DFT results

A neutral O monovacancy in zircon-type ZrSiO4 was studied in r2SCAN with the RPA's correction, where its V_O formation energy (RPA-corrected) equals 6.16 eV.